Calculated properties

Crystal; Symmetry; Functional; Result
BiY; P-6m2; Boltzmann transport at a constant relaxation time (r2SCAN's bands fitted to HSE06's, with spin-orbit coupling); Fermi surface complexity factor at 600 K for a hole concentration of 10²⁰ cm⁻³ 9.8
NpIn2Ba3O9; P-3m1; r2SCAN shifted to the HSE06 gap; "direct absorption onset at α = 1 μm⁻¹ 3.40 eV; calculated energy difference ΔE (absorption onset minus band gap) 0.16 eV; direct absorption onset at α = 10 μm⁻¹ 4.00 eV; direct-transition absorption coefficient α(589 nm) 0.00 per μm; ideal solar cell efficiency η (thickness L = 0.5 μm, direct absorption) 1.7 %"
GaAs0.875Sb0.125/In0.375Ga0.625P on GaAs(001); -; HSE06 + spin-orbit coupling; "Ec(In0.375Ga0.625P) - Ec(GaAs0.875Sb0.125) 0.260 eV; Ev(GaAs0.875Sb0.125) - Ev(In0.375Ga0.625P) 0.635 eV; calculated band gap Eg of GaAs0.875Sb0.125 1.057 eV; calculated band gap Eg of In0.375Ga0.625P 1.951 eV"
Al2ZnNi3; P4/mmm; PET-OMat-S (machine-learned potential); K0 154 GPa